Computed values

Sb2Se3 (P21/m) by LDA (remark: doubtful: it relaxed to a cell whose proportions differ from the given one's by over 8%) -> conventional cell volume (10 atoms) 268.4 Å³, volume per atom 26.84 Å³
MgHgO2 (C2/c) by AM05 -> conventional cell volume 208.1 Å³, number of formula units Z 4
RhPt₃ (P4/mmm, tetragonal) by r2SCAN+D3(BJ)-ATM -> conventional cell volume 59.26 Å³, number of formula units Z 1
rock-salt VC (Fm-3m) by GFN1-xTB (tight binding) -> conventional cell volume (8 atoms) 70.08 Å³
LaScNi2Al2 (P-3m1) by HISS+SOC -> conventional cell volume (6 atoms) 113.1 Å³
TiO2-II (Pbcn) by PBEsol -> conventional cell volume (12 atoms) 122.0 Å³
CsMoF₃ (Pm3̄m, cubic) by PBEsol -> conventional cell volume (5 atoms) 78.38 Å³
HfSiAs (Pnma, orthorhombic) by r2SCAN -> conventional cell volume 212.3 Å³, number of formula units Z 4
Tl₂BaThS₄ (P2/m, monoclinic) by r2SCAN+rVV10 -> conventional cell volume (Z = 1) 240.3 Å³
AlSbSiS (P3m1, trigonal) by rev-vdW-DF2 -> conventional cell volume 102.7 Å³, number of atoms in the cell 4, volume per atom 25.67 Å³
LuPb₂AsO₆ (P4/mmm, tetragonal) by r2SCAN -> conventional cell volume 135.2 Å³, number of atoms in the cell 10
BaSrAg₂Sb₂ (P3̄m1, trigonal) by r2SCAN -> conventional cell volume 180.9 Å³, number of formula units Z 1